With r2SCAN+rVV10 with HSE06 band edges, we obtain for R-3m LaCuO$_{2}$(01-12) grown on F-43m InP(100) a valence band lineup (LaCuO$_{2}$ measured from InP) of -1.49 eV and a conduction band lineup (LaCuO$_{2}$ measured from InP) of 0.94 eV.
With r2SCAN+rVV10, we obtain for F-43m BeTe(110) on P-4m2 AlGaAs2(100) [zincblende (110)], fit 3 (remark: this method missed its lab check) a valence band lineup (BeTe measured from AlGaAs$_{2}$) of -0.02 eV and a conduction band lineup (BeTe measured from AlGaAs$_{2}$) of 0.64 eV.
With r2SCAN+rVV10 with HSE06 band edges, we obtain for P63/mmc TlInS2(0001) on P63mc ZnO(0001)A a valence band lineup (TlInS$_{2}$ measured from ZnO) of 2.41 eV and a conduction band lineup (TlInS$_{2}$ measured from ZnO) of 0.674 eV.
Calculations on I-42d CdSiAs2(101) on I-42d CdGeAs2(101), fit 2 with r2SCAN+rVV10 (remark: not checked against measurements) yield a valence band lineup (CdSiAs$_{2}$ measured from CdGeAs$_{2}$) of -0.25 eV and a conduction band lineup (CdSiAs$_{2}$ measured from CdGeAs$_{2}$) of 0.75 eV.
With r2SCAN+rVV10 with HSE06 band edges, we obtain for P-3m1 Mg$_{3}$Sb$_{2}$(0001) grown on P-3m1 CaMg$_{2}$N$_{2}$(0001) a valence band lineup (Mg$_{3}$Sb$_{2}$ measured from CaMg$_{2}$N$_{2}$) of 0.831 eV and a conduction band lineup (Mg$_{3}$Sb$_{2}$ measured from CaMg$_{2}$N$_{2}$) of -1.96 eV.
With r2SCAN+rVV10 with HSE06 band edges, we obtain for F-43m LiAlGe(110) on I-42d CuGaSe2(101) a valence band lineup (LiAlGe measured from CuGaSe$_{2}$) of 1.24 eV and a conduction band lineup (LiAlGe measured from CuGaSe$_{2}$) of 0.202 eV.
With r2SCAN+rVV10 with HSE06 band edges, we obtain for Fd-3m La$_{2}$Hf$_{2}$O$_{7}$(110) grown on F-43m GaP(110) a valence band lineup (La$_{2}$Hf$_{2}$O$_{7}$ measured from GaP) of -2.66 eV and a conduction band lineup (La$_{2}$Hf$_{2}$O$_{7}$ measured from GaP) of 1.04 eV.
Calculations on Cmme Pb$_{2}$OClF(001) grown on P6$_{3}$mc CdSe(11-20) with r2SCAN+rVV10 with HSE06 band edges yield a valence band lineup (Pb$_{2}$OClF measured from CdSe) of -1.23 eV and a conduction band lineup (Pb$_{2}$OClF measured from CdSe) of 0.647 eV.